First-principles data

r²SCAN+rVV10 shifted to the HSE06 gap run on C13H13N3O4 in Pc finished: refractive index nb at 589 nm = 1.64, refractive index n at 12° from [100] (λ = 589 nm) = 1.96, n(589 nm) at 37° from c = 2.01